DFT results

| Crystal | Symmetry | Case | Method | Remark | Result | experiment |
|---|---|---|---|---|---|---|
| CdZnSnSe4 | I-4 | - | r²SCAN+D3(BJ) | - | electron effective mass 0.15 electron masses | - |
| monoclinic CaYRu2Si4 | Pm | - | r2SCAN | - | unscreened plasma energy of free electrons 3.35 eV; least unscreened plasma energy over polarisations 2.05 eV; lowest plasmon 17.39 eV; sunlight absorbed by an opaque piece 52 %; daylight through a 10 nm film 34 %; width of hyperbolic range 0.00 eV | - |
| Y2NiGa3 | P3m1 | - | r2SCAN | - | formation energy -0.69 eV per atom | - |
| MoRh3 on Ge(110) | - | - | r²SCAN with HSE06 band edges | this method failed its lab check | electron barrier 0.70 eV; hole barrier -0.04 eV | - |
| Y4CoPd3Sb4 | P-43m | - | r²SCAN+rVV10 | - | bulk modulus 97 GPa | - |
| tetragonal yttrium orthoniobate | I4_1/a | - | r2SCAN | - | lattice constant a 5.199 Å; lattice constant c 10.98 Å; density 5.502 g/cm³; mean distance to the nearest neighbour 1.952 Å; shortest distance from Nb to its first shell of neighbours 1.874 Å; longest distance from Nb to its first shell of neighbours 1.874 Å | a = 5.16, c = 10.89 Å (fergusonite-(Y), scheelite type), density = 5.7 g/cm³ (fergusonite, tetragonal, natural mineral) |
| trigonal Y3Bi2Te | P-3m1 | - | r²SCAN+rVV10 | - | interband ε2 (0.5 eV) 3.1; interband ε2 (0.75 eV) 0.92; interband ε2 (1 eV) 1.8; interband ε2 (1.25 eV) 4.0; interband ε2 (1.5 eV) 4.7; interband ε2 (2 eV) 8.7 | - |
| NiFe5O8 | R-3m | (10-11) surface, ending in half a plane of Fe over Fe and 4 O | r2SCAN | - | tensile surface stress averaged over directions -2.0 N/m | - |
| orthorhombic K2PdAs2 | Cmcm | - | r²SCAN+rVV10 | - | rms displacement at 298 K (K, a) 0.158 Å; rms displacement at 298 K (K, b) 0.170 Å; rms displacement at 298 K (K, c) 0.154 Å; rms displacement at 298 K (Pd, a) 0.156 Å; rms displacement at 298 K (Pd, b) 0.119 Å; rms displacement at 298 K (Pd, c) 0.104 Å | - |
| monoclinic SrCa2PuSe4 | P2/m | - | r²SCAN+rVV10 | - | site moments (Pu) 5.29 μB | - |
| Sr3SbN | P63/mmc | electrons | r²SCAN + SOC | - | Seebeck coefficient at 300 K (doping 1e+18 per cm³) -496 μV/K; Seebeck coefficient at 300 K (doping 1e+19 per cm³) -300 μV/K; Seebeck coefficient at 300 K (doping 1e+20 per cm³) -131 μV/K; Seebeck coefficient at 300 K (doping 1e+21 per cm³) -31 μV/K | - |
| tetragonal Mg2PoTe | I-42d | - | HSE06+D3 | - | magnetic moment 0.00 μB per atom | - |
| CsScCl2F2 | P4/mmm | - | HSE06 | - | calculated band gap 6.18 eV | - |
| monoclinic K3CaHP2O8(001) surface | C2/m | terminated by half a plane of KH over O | r2SCAN | - | surface energy 0.47 J/m² | - |
| orthorhombic Rb2K2O(NO2)2 | Immm | - | r2SCAN | - | energy above hull 46 meV/atom; cohesive energy 3.47 eV/atom; density 2.61 g/cm³ | - |
| RbZn2F6 | P-31m | - | r2SCAN | - | field gradient Vzz (Rb) -4.15 ×10²¹ V/m²; field gradient's asymmetry (Rb) 0.00; quadrupole coupling size (Rb) 13.4 MHz; highest NQR line (Rb) 6.71 MHz; field gradient Vzz (Zn) 0.92 ×10²¹ V/m²; field gradient's asymmetry (Zn) 0.00 | - |
| Heusler TiRu2Al | - | - | GW (G₀W₀@PBEsol) | - | calculated band gap 0.00 eV | - |
| tetragonal Sr3In2O6 | I4/mmm | +1.5% biaxial strain in the (001) plane | HSE06 | - | calculated smallest direct gap 2.814 eV | - |
| hexagonal ScNb2B6 | P6/mmm | - | r2SCAN | metallic, and in good metals electrons carry most of the heat | electronic thermal conductivity by Wiedemann Franz at 300 K 93 W/(m K); bulk over shear modulus 1.12; longitudinal sound speed 9.97 km/s; transverse sound speed 6.36 km/s; mean sound speed 6.99 km/s; Debye temperature 988 K; minimum lattice thermal conductivity 2.8 W/(m K) | - |
| rhombohedral CaPaCl6 | R-3 | - | r²SCAN+rVV10 | - | mean Bader basin volume (Ca) 13.3 Å³; mean Bader basin volume (Pa) 19.6 Å³; mean Bader basin volume (Cl) 32.7 Å³ | - |
| triclinic BiCuW2O8 | P-1 | - | r2SCAN | - | powder d 0.00 pm/V; largest d with pump and harmonic polarised alike 0.00 pm/V | - |
| CuMn2Br5 | Cm | - | r²SCAN+U+rVV10 | - | energy above hull 148 meV/atom; density 3.79 g/cm³ | - |
| monoclinic lanthanum calcium oxoborate (Ca4LaO(BO3)3) | Cm | - | vdW-DF3-opt2 | - | bulk modulus 100 GPa | - |
| B2 MnNi | Pm-3m | (210) surface | r2SCAN | - | work function 4.16 eV | - |
| cubic MnFeIn2 | Fm-3m | - | HSE06 | - | magnetic moment 1.76 μB per atom | - |
| trigonal GaAl5 | P-3m1 | V_Ga^{0} defect, 24-atom cell, Ga-rich | TM | doubtful: it includes the strain energy of another functional's geometry | formation energy 0.63 eV | - |
| orthorhombic YWC2(101) surface | Pnma | terminated by Y over C and Y | r2SCAN | - | surface energy 1.90 J/m² | - |
| monoclinic FeCo6Ga3 | P2_1/m | - | r2SCAN | - | states at the Fermi level 0.27 per eV per atom | - |
| trigonal Co3Pt4Cu5 | P3m1 | on the lattice of Co3Ag4Cu5 | r2SCAN | - | mean distance to the nearest neighbour 2.576 Å; mean distance from the Pt site to its 12 nearest neighbours 2.748 Å | - |
| AlCr2VS6 | R3 | - | r2SCAN | - | energy above hull 49 meV/atom; cohesive energy 4.40 eV/atom; density 3.60 g/cm³ | - |
| orthorhombic Li2CaCdSb2 | Pmc2_1 | - | r2SCAN | - | electron mass (along a) 0.43 m_e; electron mass (along b) 0.78 m_e; electron mass (along c) 1.1 m_e | - |
| monoclinic Cr2ZrTe4 | C2/m | - | r²SCAN+rVV10 | - | elastic constant (C46) 4.1 GPa | - |